First-principles data

[PBEsol+DMFT] tetragonal YRh2Al2 [I4/mmm, No. 139]: Sommerfeld constant = 5.895 mJ/(mol K²)
[PBEsol+DMFT] tetragonal Ta4RuFe3 [P4/mmm, No. 123]: Sommerfeld constant = 74.896 mJ/(mol K²)